DFT results

trigonal TiNi2Ga2 in P-3m1 was studied in DFT (r2SCAN), where its spin polarization P of the electric current (P < 0 for minority spin) equals 0.00 %, its smallest principal plasma frequency equals 1.73 eV, its maximum plasma frequency over all directions equals 3.16 eV, its resistivity scaling figure of merit ρ0 × λ equals 38.2 10⁻¹⁶ Ω m², its ρλ along the best axis equals 21.8 10⁻¹⁶ Ω m² and its ρ × λ (worst-case axis) equals 61.4 10⁻¹⁶ Ω m².
Within DFT (r2SCAN), rhombohedral ScZr3N4 in R-3m is found to have a spin polarization P of the electric current (P < 0 for minority spin) of 0.00 %, a smallest principal plasma frequency of 5.43 eV, a maximum plasma frequency over all directions of 7.20 eV, a resistivity scaling figure of merit ρ0 × λ of 9.9 10⁻¹⁶ Ω m², a ρλ along the best axis of 8.6 10⁻¹⁶ Ω m² and a ρ × λ (worst-case axis) of 14.3 10⁻¹⁶ Ω m².